Calculated properties

compound & space group & case & method & remark & result \\
\hline
HgZn2Te3 & Cc & zinc self-interstitial, in the growth regime where the defect forms most readily & r2SCAN+rVV10 with HSE06 band edges & further charges may be stable & defect formation energy ΔH_D,q (q = +2, E_F = E_V) 0.58 eV \\
A15 Mo3Al (100) surface & Pm-3n & - & the study of adsorption in BEEF-vdW (on RPBE's structures) & - & BEEF-vdW uncertainty in the adsorption energy of CO 0.15 eV \\
Ca3Sn2Te4 (10-14) surface & R-3m & - & r2SCAN & - & specific surface energy 0.47 J/m2 \\
Ag4Zn & Immm & - & BEEF-vdW & without LO-TO splitting & highest optical phonon frequency at Γ 144 1/cm \\